According to DFT-r2SCAN, EuRhIn2 [#63] has a volume of 22.9 Å³/atom.
At the VASP (PBE+U) level, the Sr defect in 3e16 cm⁻³ doped Ga18In18N36 of thickness 400 nm shows a level above the valence edge of 0.7751 eV, an open-circuit voltage of 1.10 V and a log10 of the dark current of -13.0 A/cm².